We ran r2SCAN on the 57Fe Mössbauer spectrum of YFe4P12 (Im-3) and found that its chemical isomer shift of Fe relative to metallic α-iron is 0.00 mm/s, its nuclear quadrupole splitting of Fe is 0.62 mm/s, its Fe-site V_zz is 3.73 ×10²¹ V/m² and its Fe-site field-gradient asymmetry parameter is 0.00.
We ran r2SCAN+rVV10 on the 57Fe Mössbauer spectrum of Fe₂TcI₈ (C2/m) and found that its chemical isomer shift of Fe relative to metallic α-iron is 0.65 mm/s, its nuclear quadrupole splitting of Fe is 2.44 mm/s, its Fe-site V_zz is 12.8 ×10²¹ V/m², its Fe-site field-gradient asymmetry parameter is 0.96 and its spin moment projected onto the Fe atomic sphere is 3.40 μ_B.
When the 57Fe Mössbauer spectrum of FeZrTe (F-43m) is calculated with r2SCAN, the chemical isomer shift of Fe relative to metallic α-iron is 0.31 mm/s and the nuclear quadrupole splitting of Fe is 0.00 mm/s.
We ran r2SCAN on the 57Fe Mössbauer spectrum of Sc₂FeB₆ (Pbam) and found that its chemical isomer shift of Fe relative to metallic α-iron is 0.14 mm/s, its nuclear quadrupole splitting of Fe is -0.61 mm/s, its Fe-site V_zz is -3.25 ×10²¹ V/m² and its Fe-site field-gradient asymmetry parameter is 0.90.